DFT results

- Y4Sb2AsSe [P2/m], 121Sb Mössbauer spectrum: r²SCAN+rVV10 average Mössbauer isomer shift (IS) referenced to InSb 1.60 mm/s